According to r²SCAN, CrRhSnO6 in P42nm has a magnitude of the Cr spin magnetic moment with spin-orbit coupling of 1.85 Bohr magnetons, a magnitude of the Rh spin magnetic moment with spin-orbit coupling of 0.52 Bohr magnetons and a total spin moment (SOC included) of 1.01 μB per formula unit.
According to HSE06, rhombohedral HfMo2Si2C5 in #160 (remark: doubtful: the average over energy may be far from the value at the Fermi level itself, and can even change the other way) has a mean density of states in a window of roughly ±0.2 eV centred on EF of 0.252 states/eV per atom.
According to r²SCAN+U, TlCa3Fe2O8 in Pmm2 has a nearest-neighbour Fe–O distance of 1.87 Å, a nearest-neighbour Tl–O distance of 2.07 Å and a nearest-neighbour Ca–O distance of 2.45 Å.
According to r²SCAN, monoclinic MnPd8Ga2 in #12 has a N(EF) of 0.39 per eV per atom.
At the r²SCAN level, alpha-Ca3N2 (at 300 K) shows a lattice thermal conductivity without isotope scattering of 6.9 W/m·K, a CV/V of 1.92 MJ/(m³ K), a heat-capacity-weighted anharmonic linewidth-to-frequency ratio in percent of 2.2 and a cubic anharmonic force as a percentage of the harmonic force at classical thermal displacements of 15.
According to optB88-vdW, neutral Pb_Se (next to 4 Pb and 2 Sn) in triclinic Pb5Sn2Se7 in #2 (28-atom cell, from the pure elements) (remark: doubtful: it includes the strain energy of another functional's geometry) has a formation enthalpy of 3.05 eV.
At the r²SCAN level, the (0001) hexagonal Th5Be4Ga2Si5 surface in #187 (remark: on (0001), next to Ga and Si) shows an activation barrier Ea for dissociative adsorption of H2(g) calculated with the r2SCAN functional of 1.45 eV, a TS energy for H2 bond scission calculated with the r2SCAN meta-GGA of 1.45 eV and a r2SCAN final-state (FS) energy of H2 split into neighbouring adsorbates of 0.58 eV.
At the PBEsol level, trigonal Zr2O in #164 (on the lattice of Ti2O) shows a calculated band-gap energy of 0.00 eV.